Calculated properties

Calculations on Sr2AuN in Cmcm, #63 with r²SCAN yield a linear strain along a (%) per 1% increase in volume of 0.38, a percentage b-axis strain at 1% volumetric strain of 0.32 and a linear strain along c (%) per 1% increase in volume of 0.30.